Computed values

Cu3AsTe2Se2 [C2]
functional: DFT (LDA)
volume of the unit cell: 375.9 Å³
number of atoms in the cell: 16
volume per atom: 23.49 Å³

NbNi2Si [Fm-3m]
functional: SevenNet-0 (machine-learned potential)
volume of the unit cell: 206.7 Å³
number of atoms in the cell: 16

TaInMg2O6 [#146]
functional: r²SCAN+rVV10
unit cell volume (hexagonal axes): 333.6 Å³
number of formula units Z: 3

delta-SnAu
functional: DFT-PBEsol
conventional cell volume: 90.27 Å³
number of formula units Z: 2
volume per atom: 22.57 Å³

zinc tetraborate (ZnB4O7) [#63]
functional: DFT-HSE06
volume of the unit cell: 361.0 Å³
number of atoms in the cell: 48

half-Heusler SnPdZr
functional: DFT (LDA)
unit cell volume (Z = 4): 244.2 Å³
volume per atom: 20.35 Å³

monoclinic gallium(III) selenide
functional: vdW-DF2
conventional cell volume: 564.6 Å³
number of atoms in the cell: 20

Rb4Sr4BiV3O16 [P-1]
functional: DFT-r2SCAN
conventional cell volume: 933.0 Å³
number of formula units Z: 2

LuLa5O9 [#156]
functional: DFT-r2SCAN
cell volume V (Z = 1): 237.9 Å³
volume per atom: 15.86 Å³

calcium hydride (CaH2) [#225]
functional: PET-MAD-S 1.6 (machine-learned potential)
unit-cell volume (Z = 4): 156.2 Å³
volume per atom: 13.02 Å³

AlTa2 [#63]
functional: PET-OMat-S (machine-learned potential)
remark: doubtful: it relaxed to a cell whose proportions differ from the given one's by over 8%
unit cell volume (12 atoms): 209.8 Å³
volume per atom: 17.48 Å³

InGa2N3 [Cm]
functional: PET-MAD-S 1.6+D3(BJ) (machine-learned potential)
unit cell volume: 302.5 Å³
number of atoms in the cell: 24
volume per atom: 12.61 Å³

KAgMgF4 [I4mm]
functional: DFT-r2SCAN
cell volume V (Z = 2): 193.6 Å³
volume per atom: 13.83 Å³

rubidium tin iodide (RbSnI3) [#62]
functional: DFT-r2SCAN
unit-cell volume: 897.0 Å³
number of atoms in the cell: 20

NbTe2 [R3m]
functional: PBE+D3(BJ)
cell volume (hexagonal axes): 227.5 Å³
number of atoms in the cell: 9

carbon (C) [#227]
functional: DFT-r2SCAN
volume of the unit cell (8 atoms): 45.24 Å³
volume per atom: 5.655 Å³

GaCuRhMg [#216]
functional: r²SCAN+SOC
unit cell volume (16 atoms): 222.1 Å³
volume per atom: 13.88 Å³

Zn5SSe3Te [#160]
functional: SevenNet-l3i5 (machine-learned potential)
unit cell volume (hexagonal axes): 723.2 Å³
number of atoms in the cell: 30

Ga3AlAs4 [#8]
functional: PET-MAD-S 1.6 (machine-learned potential)
unit-cell volume: 365.8 Å³
number of formula units Z: 2

CuPt-ordered AlGaAs2
functional: DFT-PBEsol
cell volume V (hexagonal axes): 274.0 Å³
number of formula units Z: 3

Sn2HfPb3S9 [#65]
functional: DFT-r2SCAN
unit-cell volume: 755.2 Å³
number of formula units Z: 2
volume per atom: 25.17 Å³

AlGaN2 [#156]
functional: DFT-PBE
cell volume V: 45.09 Å³
number of atoms in the cell: 4
volume per atom: 11.27 Å³

Li2HfWO6 [R3]
functional: DFT-r2SCAN
unit cell volume (hexagonal axes, Z = 3): 318.6 Å³
volume per atom: 10.62 Å³

Au2Cd3In [P3m1]
functional: DFT-r2SCAN
volume of the unit cell (Z = 1): 131.8 Å³

PdCo2B [Cmcm]
functional: DFT-PBEsol
unit-cell volume: 162.1 Å³
number of formula units Z: 4
volume per atom: 10.13 Å³

InHf5 [#189]
functional: DFT-r2SCAN
unit-cell volume: 132.3 Å³
number of atoms in the cell: 6

Al4IrNiY2 [#38]
functional: DFT-r2SCAN
volume of the conventional unit cell (16 atoms): 294.4 Å³

NaCl-type gallium nitride
functional: revTPSS
cell volume: 76.02 Å³
number of formula units Z: 4

Sc3Y5P8 [#166]
functional: N12-SX
unit-cell volume (hexagonal axes, Z = 3): 999.7 Å³

C8H17Cl4N3O4Sn [#46]
functional: r²SCAN+rVV10
cell volume: 1616 Å³
number of atoms in the cell: 148

NiFeLaSi2 [#119]
functional: DFT-r2SCAN
unit cell volume: 162.1 Å³
number of formula units Z: 2

SrSbNO2 [#46]
functional: rev-vdW-DF2
conventional cell volume (Z = 4): 269.2 Å³